DFT results

2D heterostructure WTe₂/Mo₀.₂₅W₀.₇₅Te₂ | HSE06 with r2SCAN's spin-orbit shift | calculated lower sheet's gap: 1.223 eV | calculated upper sheet's gap: 1.139 eV
2D heterostructure Mo₀.₇₅W₀.₂₅Se₂/MoTe₂ | HSE06 with r2SCAN's spin-orbit shift | calculated lower sheet's gap: 1.367 eV | calculated upper sheet's gap: 1.776 eV
WSe2 on MoSi2N4 | HSE06 with r2SCAN's spin-orbit shift | calculated lower sheet's gap: 2.40 eV | calculated upper sheet's gap: 1.72 eV
2D heterostructure GeBi₂Te₄/HfS₂ | HSE06 with r2SCAN's spin-orbit shift | calculated lower sheet's gap: 2.01 eV
GeI2 on In2Se3-up | HSE06 with r2SCAN's spin-orbit shift | calculated lower sheet's gap: 1.50 eV | calculated upper sheet's gap: 2.66 eV
BiOCl on MoSeS | HSE06 with r2SCAN's spin-orbit shift | calculated lower sheet's gap: 1.94 eV | calculated upper sheet's gap: 3.51 eV
PtSTe on Mo0.5W0.5S2 | HSE06 with r2SCAN's spin-orbit shift | calculated lower sheet's gap: 2.05 eV | calculated upper sheet's gap: 1.23 eV